{"compound": "tetragonal cadmium zinc oxide CdZnO2", "space_group": "P-4m2, tetragonal", "method": "LDA", "unit cell volume [Å³]": 53.62, "number of formula units Z": 1}
{"compound": "ScGaSi2", "space_group": "P-3m1", "method": "N12", "conventional cell volume [Å³]": 133.0, "number of atoms in the cell": 8}
{"compound": "bcc Sb", "method": "PET-OMAD-S (machine-learned potential)", "conventional cell volume (2 atoms) [Å³]": 51.88}
{"compound": "orthorhombic tin selenide SnSe", "space_group": "Cmcm, orthorhombic", "method": "vdW-DF-C09", "unit cell volume (Z = 4) [Å³]": 212.3}
{"compound": "trigonal AlB2P2Sb", "space_group": "P3m1, trigonal", "method": "PET-OMat-S+D3(BJ) (machine-learned potential)", "cell volume V (6 atoms) [Å³]": 98.89}
{"compound": "monoclinic Ge2SeS", "space_group": "P21/m, monoclinic", "method": "r²SCAN+rVV10", "volume of the conventional unit cell (8 atoms) [Å³]": 178.9}
{"compound": "trigonal Pt2S2SeTe", "space_group": "P3m1, trigonal", "method": "rev-vdW-DF2", "unit cell volume [Å³]": 127.7, "number of atoms in the cell": 6, "volume per atom [Å³]": 21.28}
{"compound": "orthorhombic Sr4V2O4(Se2O5)(SeO3)4", "space_group": "Fdd2, orthorhombic", "method": "B3LYP", "volume of the unit cell (Z = 8) [Å³]": 4272}
{"compound": "Mo2Ni", "space_group": "I4/mcm", "method": "rVV10", "unit-cell volume (12 atoms) [Å³]": 173.9}
{"compound": "monoclinic lithium vanadium titanium oxide Li3V3TiO8", "space_group": "P21/c, monoclinic", "method": "PBE+U", "volume of the unit cell (30 atoms) [Å³]": 304.8}
{"compound": "monoclinic RbAlP2S7", "space_group": "C2, monoclinic", "method": "r²SCAN+rVV10", "cell volume [Å³]": 523.2, "number of atoms in the cell": 22}
{"compound": "ScNi2Zn10", "space_group": "Cmcm", "method": "r²SCAN", "cell volume V [Å³]": 726.4, "number of atoms in the cell": 52}
{"compound": "hexagonal titanium platinum germanide TiPtGe", "space_group": "P-6m2, hexagonal", "method": "SevenNet-0 (machine-learned potential)", "unit-cell volume (Z = 1) [Å³]": 46.48}
{"compound": "triclinic strontium nickel niobium oxide Sr23NiNb4O32", "space_group": "P1, triclinic", "method": "r²SCAN", "volume of the unit cell (Z = 1) [Å³]": 1032}
{"compound": "CeTe3", "space_group": "Cmcm", "method": "optB86b-vdW", "volume of the unit cell (Z = 4) [Å³]": 492.5}
{"compound": "CaScO2", "space_group": "I41/amd", "method": "r²SCAN", "conventional cell volume [Å³]": 194.9, "number of atoms in the cell": 16}
{"compound": "SrMn3O4", "space_group": "P4/mmm", "method": "PBEsol", "conventional cell volume [Å³]": 103.6, "number of atoms in the cell": 8}
{"compound": "triclinic W4Mo4SeSTe14", "space_group": "P1, triclinic", "method": "r²SCAN+rVV10", "cell volume [Å³]": 601.5, "number of formula units Z": 1, "volume per atom [Å³]": 25.06}
{"compound": "CuAu-type LiBi", "method": "r²SCAN", "cell volume [Å³]": 47.83, "number of formula units Z": 1}
{"compound": "tetragonal intermetallic Rh4NiAu", "space_group": "P4/mmm, tetragonal", "method": "r²SCAN", "unit cell volume [Å³]": 83.12, "number of formula units Z": 1, "volume per atom [Å³]": 13.85}
{"compound": "tetragonal BaScGeF", "space_group": "P4/nmm, tetragonal", "method": "SevenNet-0 (machine-learned potential)", "cell volume [Å³]": 201.3, "number of atoms in the cell": 8}
{"compound": "monoclinic copper nickel oxide CuNiO2", "space_group": "C2/m, monoclinic", "method": "r²SCAN+U+rVV10", "unit cell volume (8 atoms) [Å³]": 75.76, "volume per atom [Å³]": 9.470}
{"compound": "MnFe4Si3", "space_group": "Cmcm", "method": "r²SCAN", "cell volume (32 atoms) [Å³]": 373.4}
{"compound": "rhombohedral magnesium copper phosphide Mg2Cu3P", "space_group": "R-3m, rhombohedral", "method": "MACE-MPA-0 (machine-learned potential)", "unit cell volume (hexagonal axes) [Å³]": 261.8, "number of atoms in the cell": 18}
{"compound": "orthorhombic intermetallic Co7Ni", "space_group": "Immm, orthorhombic", "method": "SevenNet-l3i5 (machine-learned potential)", "unit-cell volume (Z = 2) [Å³]": 173.6}
{"compound": "orthorhombic intermetallic Au7Cu", "space_group": "Fmmm, orthorhombic", "method": "r²SCAN", "cell volume (Z = 4) [Å³]": 540.3, "volume per atom [Å³]": 16.89}
{"compound": "IrCu3H6", "space_group": "Im-3m", "method": "r²SCAN+rVV10", "volume of the conventional unit cell (Z = 8) [Å³]": 904.8}
{"compound": "Cu2In", "space_group": "Cmcm", "method": "MACE-MPA-0 (machine-learned potential)", "unit cell volume (12 atoms) [Å³]": 185.4}
{"compound": "β-tridymite SiO2", "space_group": "P63/mmc", "method": "r²SCAN", "unit cell volume (Z = 4) [Å³]": 202.7}
{"compound": "tetragonal tin lead germanide Sn2Pb3Ge5", "space_group": "I-4m2, tetragonal", "method": "PBEsol", "conventional cell volume (20 atoms) [Å³]": 607.4, "volume per atom [Å³]": 30.37}
{"compound": "tetragonal strontium hafnium zirconium oxide Sr3HfZr2O9", "space_group": "P4/mmm, tetragonal", "method": "MACE-MPA-0 (machine-learned potential)", "cell volume V (Z = 1) [Å³]": 218.8}
{"compound": "tetragonal manganese platinum phosphide MnPt5P", "space_group": "P4/mmm, tetragonal", "method": "LDA", "unit cell volume [Å³]": 101.6, "number of formula units Z": 1, "volume per atom [Å³]": 14.51}